SrCaV(PO4)2 [P-1] was studied in r2SCAN+U, where its maximum spin moment within an atomic sphere equals 2.23 Bohr magnetons.
Within r²SCAN, Co₂NbTi [P4/mmm, No. 123] is found to have a lightness (L*) of 76, a colour parameter a* of 2, a color parameter b* of -2 and a chroma (C*_ab) of 3.
Within r2SCAN+rVV10, orthorhombic strontium stannate (001) deposited on tetragonal copper indium sulfide (110) is found to have an ideal work of separation (W_sep) of 1.29 J/m2, a closest atomic contact across the interface of 2.17 Å and an interface dipole of -0.488 eV.
MoTaTi [C2/m, No. 12] was studied in r²SCAN, where its computed electronic band gap E_g with SOC included equals 0.00 eV.
Zn₄Be₂S₂TeSe₃ [C2, No. 5] was studied in r²SCAN, where its one-third of the trace of the high-frequency dielectric tensor equals 6.149 and its n_∞ (orientational average) equals 2.480.
Within r2SCAN+rVV10, RbGeTaS5 [P-1] is found to have a C45 of -0.1 GPa, a C46 of 0.2 GPa and a C56 of -2.0 GPa.
Within r2SCAN with HSE06 band edges, Li_Ga in wurtzite GaN (remark: further charges may be stable) is found to have a (-2/-1) thermodynamic transition level above the valence band edge of 1.32 eV and a (-2/-1) thermodynamic transition level below the conduction band edge of 1.88 eV.
Mgᵢ in ferroelectric orthorhombic HfO₂ was studied in HSE06 (remark: further charges may be stable), where its no-phonon line energy for hole trapping by the defect in charge state +1 equals 5.00 eV, its lattice reorganization energy λ (h⁺ capture, initial q = +1) equals 1.40 eV, its avg. phonon energy (h⁺ capture at q = +1) equals 56 meV, its lower bound to the Huang-Rhys S factor for hole capture at a centre in charge state +1 equals 25.0, its classical activation energy for non-radiative capture of a hole by the defect with charge +1 equals 2.31 eV and its peak emission energy E_em for hole capture at charge +1 (if radiative) equals 3.60 eV.
Within r2SCAN + SOC, holes in As2S5 [C2/c] is found to have a thermopower S with 1e+18 carriers/cm³ at 900 K of 749 μV K⁻¹, a thermopower S with 1e+19 carriers/cm³ at 900 K of 552 μV K⁻¹, a thermopower S with 1e+20 carriers/cm³ at 900 K of 355 μV K⁻¹ and a thermopower S with 1e+21 carriers/cm³ at 900 K of 168 μV K⁻¹.
HfAuGa [F-43m] was studied in PBEsol, where its lowest zone-center optical phonon frequency (negative if imaginary) equals 156.9 cm^-1 and its n_e − n_o equals 0.000.
Within PET-OMat-S (machine-learned potential), AlGaMn₄N₂ [P6̄m2, No. 187] is found to have an average volume per atom of 11.0 Å^3/atom.
Within r²SCAN, Zn₂NiHf [Cmcm, No. 63] is found to have a hyperbolic bandwidth of 0.00 eV and an average imaginary part of the interband relative permittivity (800–2500 nm) of 39.